First-principles data

r2SCAN+rVV10 run on RbNaPb2Se3 (space group No. 1) finished: atomic volume = 31.3 Å³ per atom
DFT (r2SCAN) run on Li2Mg4Ag2Si3 (space group No. 71) finished: atomic volume = 17.6 Å³ per atom
r2SCAN+rVV10 run on Hg2Sb3Br (space group C2/c) finished: atomic volume = 31.3 Å³ per atom
r2SCAN+rVV10 run on CuZr2S4 (space group Fd-3m) finished: atomic volume = 19.9 Å³ per atom